formula	symmetry	theory	result
trigonal copper gallium selenide (CuGaSe₂)	No. 156	MS2	cell volume V (Z = 1) 88.16 Å³; volume per atom 22.04 Å³
Rb2MnCrS4	Fddd	r2SCAN+rVV10	conventional cell volume (64 atoms) 1732 Å³
tetragonal gold indium oxide (AuInO₂)	No. 123	LDA	unit cell volume 55.46 Å³; number of atoms in the cell 4
rhombohedral lutetium ruthenium silicide (Lu₂Ru₃Si)	No. 166	r2SCAN	unit cell volume (hexagonal axes) 301.5 Å³; number of atoms in the cell 18
orthorhombic AlSn₂Bi intermetallic	No. 25	r2SCAN+rVV10	unit cell volume (Z = 1) 106.3 Å³
hexagonal Li₃Sb	-	PBEsol	cell volume V (8 atoms) 153.6 Å³; volume per atom 19.20 Å³
B3 AlAs	-	PBE	volume of the unit cell (8 atoms) 188.4 Å³
MgCuP	P63mc	PBEsol	unit-cell volume (6 atoms) 87.99 Å³